Calculated properties

| crystal | symmetry | functional | remark | Fermi-level limit for hole doping measured upward from the top of the valence band [eV] | n-type Fermi-level limit below the conduction band edge [eV] |
|---|---|---|---|---|---|
| Be3ZnSe4 | P-43m, no. 215 | r2SCAN with HSE06 band edges | - | -0.46 | 0.81 |
| HoLi3Sb2 | P-3m1, no. 164 | r2SCAN with HSE06 band edges | - | -1.12 | -0.56 |
| Pr2(HPO3)3·H2O | P21/c, no. 14 | r2SCAN with HSE06 band edges | only lower bounds | 2.99 | 2.64 |
| CuBaSF | P4/nmm, no. 129 | r2SCAN with HSE06 band edges | - | -0.56 | 1.86 |